| crystal | symmetry | functional | result |
|---|---|---|---|
| lithium metaborate | Pca2₁ | Boltzmann equation in r2SCAN | share of the lattice thermal conductivity that is tunnelling between modes at 300 K by the Boltzmann equation in r2SCAN 3.00 %; lattice thermal conductivity in its worst direction at 300 K by the Boltzmann equation in r2SCAN 24.86 W/(m K); mean width of the phonons, as a share of their frequency, at 300 K by the Boltzmann equation in r2SCAN 0.70 %; mean lattice thermal conductivity in r2SCAN at 300 K 26.2 W/(m K) |
| AsCaLi | Pnma | Boltzmann equation in r2SCAN+rVV10 | share of the lattice thermal conductivity that is tunnelling between modes at 300 K by the Boltzmann equation in r2SCAN 3.24 %; ratio of the best direction's lattice thermal conductivity to the worst's at 300 K by the Boltzmann equation in r2SCAN 1.53; lattice thermal conductivity in its worst direction at 300 K by the Boltzmann equation in r2SCAN 4.38 W/(m K); mean width of the phonons, as a share of their frequency, at 300 K by the Boltzmann equation in r2SCAN 1.31 %; mean lattice thermal conductivity in r2SCAN with dispersion forces at 300 K 5.71 W/(m K) |
| AgZn2InTe4 | I-42m | Boltzmann equation in r2SCAN | share of the lattice thermal conductivity that is tunnelling between modes at 300 K by the Boltzmann equation in r2SCAN 2.26 %; ratio of the best direction's lattice thermal conductivity to the worst's at 300 K by the Boltzmann equation in r2SCAN 1.07; lattice thermal conductivity in its worst direction at 300 K by the Boltzmann equation in r2SCAN 3.63 W/(m K); mean width of the phonons, as a share of their frequency, at 300 K by the Boltzmann equation in r2SCAN 1.68 %; mean lattice thermal conductivity in r2SCAN at 300 K 3.8 W/(m K) |
| O₆Sc₂Se | P2₁2₁2₁ | Boltzmann equation in r2SCAN | share of the lattice thermal conductivity that is tunnelling between modes at 300 K by the Boltzmann equation in r2SCAN 11.56 %; ratio of the best direction's lattice thermal conductivity to the worst's at 300 K by the Boltzmann equation in r2SCAN 1.31; lattice thermal conductivity in r2SCAN at 300 K in the worst direction 4.14 W/(m K); mean width of the phonons, as a share of their frequency, at 300 K by the Boltzmann equation in r2SCAN 1.61 %; mean lattice thermal conductivity at 300 K by the Boltzmann equation in r2SCAN 4.59 W/(m K) |